Simulation summary

At the r2SCAN+rVV10, from the Fermi surface level, InY4Te3 in Cmmm shows a direction-averaged plasma frequency of 3.42 eV.
According to r2SCAN, from the Fermi surface, Mg4NiSb in Cmce has a direction-averaged plasma frequency of 4.17 eV.
At the r2SCAN, from the Fermi surface level, AuHf2C in P63/mmc shows a direction-averaged plasma frequency of 3.98 eV.
At the r2SCAN+rVV10, from the Fermi surface level, Li4In4Sn in I4/mmm shows a direction-averaged plasma frequency of 5.99 eV.
According to r2SCAN, from the Fermi surface, ordered NiGe0.5Si0.5 in P21/m has a direction-averaged plasma frequency of 5.28 eV.
At the r2SCAN, from the Fermi surface level, In3S4 in C2/m shows a direction-averaged plasma frequency of 3.37 eV.
At the r2SCAN+rVV10, from the Fermi surface level, BaCu in Cmcm shows a direction-averaged plasma frequency of 3.39 eV.
At the r2SCAN+rVV10, from the Fermi surface level, SnCl3 in R-3c shows a direction-averaged plasma frequency of 2.27 eV.